TlCdO₂Cl (No. 166)
functional: r²SCAN+rVV10
layer exfoliation energy: 14.4 meV/Å²
electron affinity (EA) of the free-standing layer: 7.57 eV

Si2O3Br2 (C2)
functional: rev-vdW-DF2
layer exfoliation energy: 7.1 meV/Å²

SrCoSi (No. 129)
functional: r²SCAN+rVV10
layer exfoliation energy: 56.3 meV/Å²
non-dispersion part of the exfoliation energy: 46.2 meV/Å²

Bi₂ZnTe₄ (No. 160)
functional: r²SCAN+rVV10
layer exfoliation energy: 23.2 meV/Å²

LiBiPoI₂ (No. 160)
functional: optB86b-vdW
layer exfoliation energy: 26.0 meV/Å²

MgAl₂H₈ (No. 164)
functional: vdW-DF-cx
layer exfoliation energy: 23.0 meV/Å²
ionisation energy of a free-standing layer: 7.84 eV
net magnetic moment per unit area of a freestanding monolayer: 0 μB per nm²
calculated minimum vertical gap of the isolated monolayer minus its band gap: 0.14 eV
calculated bandgap difference ΔEg (isolated layer minus bulk crystal): 0.23 eV

Co(ClO4)2 (R-3)
functional: r²SCAN+rVV10
layer exfoliation energy: 12.3 meV/Å²

TlNbOBr₄ (No. 5)
functional: vdW-DF3-opt2
layer exfoliation energy: 16.4 meV/Å²

Pb₃Bi₂Se₆ (No. 166)
functional: r²SCAN+rVV10
layer exfoliation energy: 18.4 meV/Å²

Na2TeI6 (R-3)
functional: r²SCAN+rVV10
layer exfoliation energy: 11.6 meV/Å²

1T-Nb₂CS₂
functional: r²SCAN+rVV10
layer exfoliation energy: 25.3 meV/Å²

GdOBr (Pmmn)
functional: r²SCAN+rVV10
layer exfoliation energy: 12.4 meV/Å²

Pm₂SnI₂ (No. 166)
functional: r²SCAN+rVV10
layer exfoliation energy: 12.3 meV/Å²

SnSe (No. 156)
functional: r²SCAN+rVV10
layer exfoliation energy: 18.0 meV/Å²

Bi3Al2Te3Br9 (Cm), orbitals: Al Bi Br Te
functional: r²SCAN+D4
layer exfoliation energy: 24.3 meV/Å²
monolayer VBM Al(s) fraction: 0.0 %
Al p-projected share of the highest occupied states of the isolated monolayer: 0.0 %
monolayer VBM Bi(s) fraction: 0.0 %
Bi p-projected share of the highest occupied states of the isolated monolayer: 0.0 %
monolayer VBM Br(s) fraction: 0.0 %

Lu(OH)Br2 (P-1)
functional: r²SCAN+D4
layer exfoliation energy: 10.1 meV/Å²

Mg(OH)Cl (P21/m)
functional: vdW-DF3-opt2
layer exfoliation energy: 25.7 meV/Å²

CdGaS₂Cl (No. 156)
functional: vdW-DF-cx
layer exfoliation energy: 19.2 meV/Å²
electron affinity (EA) of the free-standing layer: 5.17 eV